Zr4Zn6Al3Sn3 [#69] by SCAN (remark: doubtful: it includes the strain energy of another functional's geometry) => formation enthalpy -0.43 eV per atom
VCr7 [#139] by r2SCAN (remark: doubtful: the reference from which the result counts may be unsound) => formation enthalpy 0.19 eV per atom
ordered Ta0.75Nb0.25Al3 [#229] by PBEsol => formation enthalpy -0.18 eV per atom
SrAg2SiSSe3 [#1] by r2SCAN => formation enthalpy -0.91 eV per atom